Compound	Space group	Theory	Formation energy [eV per atom]
MgZr2Nb	C2/m, monoclinic	r2SCAN meta-GGA	0.07
CsHgF2	I-4m2	r2SCAN meta-GGA	-2.04